First-principles data

crystal & space group & system & theory & remark & result \\
\hline
vacancy-ordered double perovskite Rb2PtI6 & - & hole carriers & r²SCAN + spin-orbit coupling & The undoped crystal's own electrons and holes change the coefficient by 10 μV/K or more up to 10¹⁹ per cm³ at 600 K and up to 10²⁰ at 900 K, and the second set's often at heavier doping and lower temperature too. Those values, of which some even have their sign reversed, hang on the gap, and on giving electrons and holes the same relaxation time. r2SCAN usually makes a gap too narrow. HSE06 gives these bands a gap of 0.91 eV & maximum S²σ/τ at 300 K 11 ×10¹⁰ W/(m K² s); maximum S²σ/τ at 600 K 30 ×10¹⁰ W/(m K² s); maximum S²σ/τ at 900 K 41 ×10¹⁰ W/(m K² s) \\
tetragonal Li4Au5 intermetallic & I4/mmm & - & r2SCAN & - & density of states at the Fermi level with spin-orbit coupling 0.19 per eV per atom \\
R-MnO2 & - & 600 K & r²SCAN+U & - & lattice thermal conductivity 26 W/mK; isotopically pure lattice thermal conductivity 26 W/mK; κ_ph with boundary scattering for 100 nm grains 18 W/mK; lattice component of thermal diffusivity 7.1 mm²/s; C_V/V 3.74 MJ/(m³ K); heat-capacity-weighted phonon–phonon linewidth in per cent of frequency 1.0 \\
monoclinic Ba2Rh2Zn3 intermetallic & C2/m & - & r2SCAN & - & unscreened Drude plasma frequency ħω_p 3.30 eV; minimum Drude plasma frequency over polarization directions 2.53 eV; lowest plasmon energy 9.74 eV; localised surface plasmon Q factor (−ε_1/ε_2) for 633 nm light 0.13; percentage of solar radiation absorbed by an opaque slab 42 %; daylight transmittance of a 10 nm film 31 % \\